Computed values

Within DFT (r2SCAN), Al2SiS [I-42d, tetragonal] is found to have a phonon entropy Sph(50 K) of 5.2 J/(mol K), a phonon entropy Sph(100 K) of 22.4 J/(mol K), a phonon entropy Sph(200 K) of 60.8 J/(mol K), a phonon entropy Sph(298 K) of 92.0 J/(mol K), a phonon entropy Sph(600 K) of 155.6 J/(mol K) and a phonon entropy Sph(1000 K) of 205.2 J/(mol K).

Within r2SCAN+rVV10, α-NaFeO2-type KBiSe2 is found to have a phonon entropy Sph(50 K) of 30.0 J/(mol K), a phonon entropy Sph(100 K) of 76.4 J/(mol K), a phonon entropy Sph(200 K) of 138.4 J/(mol K), a phonon entropy Sph(298 K) of 176.8 J/(mol K), a phonon entropy Sph(600 K) of 245.6 J/(mol K) and a phonon entropy Sph(1000 K) of 296.4 J/(mol K).

CsCl-type LaIn [Pm-3m] was studied in DFT (r2SCAN), where its phonon entropy Sph(50 K) equals 22.2 J/(mol K), its phonon entropy Sph(100 K) equals 48.6 J/(mol K), its phonon entropy Sph(200 K) equals 80.6 J/(mol K), its phonon entropy Sph(298 K) equals 100.0 J/(mol K), its phonon entropy Sph(600 K) equals 134.6 J/(mol K) and its phonon entropy Sph(1000 K) equals 160.0 J/(mol K).

Na2Cu3Ge4O12 [P-1, triclinic] was studied in DFT (r2SCAN), where its phonon entropy Sph(50 K) equals 32 J/(mol K), its phonon entropy Sph(100 K) equals 113 J/(mol K), its phonon entropy Sph(200 K) equals 284 J/(mol K), its phonon entropy Sph(298 K) equals 426 J/(mol K), its phonon entropy Sph(600 K) equals 735 J/(mol K) and its phonon entropy Sph(1000 K) equals 989 J/(mol K).